Computed values

AsSc$_3$Te$_3$ in P2$_1$/m, temperature: 300 | Boltzmann equation in r²SCAN | mean relative phonon linewidth at 300 K (r2SCAN) 1.3 % | coherence fraction κ$_C$/(κ$_P$ + κ$_C$) at 300 K from r2SCAN BTE calculations 3.73 %